First-principles data

Within r2SCAN, TiO2 (Cmmm) is found to have a magnetic moment of 0.00 μB per formula unit.
GdZnBr5 (I-4, #82) was studied in r2SCAN, where its magnetic moment equals 0.00 μB per formula unit.